Calculated properties

Task: estimate the r²SCAN+U result for BiMnO₄ (I4₁/a).
Answer: distance between the nearest manganese and oxygen atoms 1.70 Å and distance between the nearest bismuth and oxygen atoms 2.40 Å

Task: estimate the r²SCAN+rVV10 with HSE06 band edges result for Nb_Cu in AgCu₂NbSe₄ (P-42m).
Answer: 0–0 transition energy for electron capture starting from charge state +1 1.12 eV, Franck–Condon relaxation energy on electron trapping by the +1 charge state 0.03 eV, emission peak energy for radiative electron capture in charge state +1 1.09 eV and luminescence band width at 300 K for capture of an electron by the defect with charge +1 0.10 eV